First-principles data

## CuPd2O5 in C2/c
DFT-r2SCAN results
bulk modulus K: 188 GPa

## ordered W0.5Mo0.5O2 in P-1
DFT-r2SCAN results
bulk modulus K: 255 GPa

## Ba2HfSe3S in Immm
r²SCAN+rVV10 results
bulk modulus K: 57 GPa

## V3Mn2Ga2 in R-3m
DFT-r2SCAN results
bulk modulus K: 117 GPa

## YbCN3H3 in P6_3/m
DFT-r2SCAN results
bulk modulus K: 41 GPa

## La2Pt4ZnSi3 in P-4m2
DFT-r2SCAN results
bulk modulus K: 147 GPa

## ordered Rb0.5K0.5Cl in R-3m
DFT-r2SCAN results
bulk modulus K: 18 GPa
lab value: Rb0.5K0.5Cl (alloy, rock salt, Fm-3m): bulk modulus 16.9 GPa (300 K, adiabatic, from single-crystal constants, resonance)

## GdTiTaO6 (gadolinium titanium tantalate) in P2_1/c
DFT-r2SCAN results
bulk modulus K: 168 GPa

## DyPd2Ga in Pnma
DFT-r2SCAN results
bulk modulus K: 120 GPa

## Cu2MnGeTe4 in I-42m
r²SCAN+rVV10 results
bulk modulus K: 54 GPa

## Ti5Mn7Sn4 in P-43m
DFT-r2SCAN results
bulk modulus K: 92 GPa

## Mg3Pd4In2 in P-3m1
DFT-r2SCAN results
bulk modulus K: 105 GPa

## Rb2K2BeP2 in R-3m
r²SCAN+rVV10 results
bulk modulus K: 19 GPa

## Cd3AsI3 in R3m
DFT-r2SCAN results
bulk modulus K: 18 GPa

## Ta2InSe2S2 in Cm
PET-OMat-S (machine-learned potential) results
bulk modulus K: 40 GPa

## LaIr2SnGe in P4/nmm
DFT-r2SCAN results
bulk modulus K: 146 GPa

## magnesium aluminum oxide spinel
vdW-DF-cx results
bulk modulus K: 187 GPa
lab value: bulk modulus 197.9 GPa (cubic)

## MnNb2O6 in Pbcn
r²SCAN+U results
bulk modulus K: 147 GPa

## Heusler Ni2TiSn
DFT-r2SCAN results
bulk modulus K: 173 GPa

## CsFeO2 in P2_1
DFT-r2SCAN results
bulk modulus K: 41 GPa

## ZnNi4O8 in R-3m
r²SCAN+U results
bulk modulus K: 126 GPa

## Ag2BrI in P4/mmm
DFT-PBEsol results
bulk modulus K: 50 GPa

## Sc2Mg2Ag2AuIn in P-4m2
DFT-r2SCAN results
bulk modulus K: 81 GPa

## PaSc3Ru3 in R-3
DFT-r2SCAN results
bulk modulus K: 129 GPa